Calculated properties

## Sn3Ir4Sr2Sb in P-4m2
r²SCAN results
worst-axis ρ0λ: 54.7 ×10⁻¹⁶ Ω m²

## Pu3NaS4 in Cmmm
r²SCAN results
magnitude of the Pu spin magnetic moment with spin-orbit coupling: 4.83 μ_B
total spin mag. moment incl. SO coupling: 16.38 μB per formula unit

## HfMo2O8 in P-3m1
r2SCAN+rVV10 and r2SCAN results
conduction-band Fröhlich electron–phonon coupling constant: 2.71
polaronic binding energy of a conduction electron: 188 meV
electron polaron effective mass: 2.1 mₑ
hole Fröhlich coupling constant: 4.84
E_bind of the hole polaron: 351 meV
average LO phonon energy: 68 meV

## TaNb2Si3C6 in P3m1, on the lattice of TaTi2Si3C6
r²SCAN results
average nearest-neighbour interatomic distance: 1.936 angstrom
average nearest-neighbor distance at the 4-coordinate Nb site: 2.053 angstrom

## InCu2Zr2 in P4/mbm
r²SCAN results
calculated VBM–CBM gap: 0.0 eV

## Mn2SiSe4 olivine, temperature: 600 K
r²SCAN results
frequency below which phonons contribute 50% of κL: 39 cm-1
frequency below which phonons contribute 90% of κL: 108 cm-1

## GaBiLi4O6 in C2
r²SCAN results
Ga quadrupolar coupling magnitude: 2.63 MHz
highest nuclear quadrupole resonance frequency of gallium: 1.45 MHz

## BiSn in Imm2
r2SCAN+rVV10 results
hyperbolic window width: 0.00 eV
average interband contribution to Im(ε) in the 800–2500 nm range: 58